First-principles data

- Pd-Co-Ni compound PdCo₂Ni (space group No. 25): PET-OMat-S (machine-learned potential) unit cell volume 48.39 Å³, number of atoms in the cell 4
- erbium lutetium carbide Er₂LuC₂ (space group No. 166): r2SCAN unit cell volume (hexagonal axes) 298.9 Å³, number of formula units Z 3, volume per atom 19.93 Å³
- Zr5Al2C3 (space group R-3m): PBEsol conventional cell volume (hexagonal axes, Z = 3) 485.4 Å³
- Na₆ZnSe₃S (space group No. 186): PET-OMat-S (machine-learned potential) unit cell volume 536.9 Å³, number of atoms in the cell 22
- CaGa₂Sb₂O₇ (space group No. 155): SevenNet-l3i5 (machine-learned potential) volume of the conventional unit cell (hexagonal axes, Z = 3) 590.7 Å³
- Cu₃O₂(ClO₄)₂ (space group No. 166): r2SCAN+rVV10 cell volume V (hexagonal axes) 589.0 Å³, number of formula units Z 3, volume per atom 13.09 Å³
- Mg2CdZnTe4 (space group P-4m2): r2SCAN volume of the unit cell 262.0 Å³, number of formula units Z 1
- Na3Pd (space group I4/mmm): HSE06 conventional cell volume (8 atoms) 189.2 Å³
- tetragonal VIr: LDA volume of the conventional unit cell 26.31 Å³, number of formula units Z 1, volume per atom 13.16 Å³
- rubidium indium sulfide RbInS₂ (space group No. 15): r2SCAN unit-cell volume 1932 Å³, number of atoms in the cell 64
- barium bismuth nitride BaBiN₃ (space group No. 221): r2SCAN+SOC cell volume V 83.86 Å³, number of formula units Z 1
- SrPbZrHfO₆ (space group No. 82): PBE unit cell volume 284.2 Å³, number of formula units Z 2, volume per atom 14.21 Å³
- palladium gold fluoride PdAuF₆ (space group No. 14): r2SCAN volume of the unit cell (16 atoms) 226.1 Å³
- GeSi₄C₅ (space group No. 4): r2SCAN+rVV10 cell volume V (20 atoms) 212.0 Å³
- lanthanum platinum silicide LaPtSi (space group No. 109): SCAN+rVV10 unit-cell volume (12 atoms) 260.3 Å³
- nickel boride NiB₃ (space group No. 2): r2SCAN volume of the conventional unit cell 633.6 Å³, number of formula units Z 20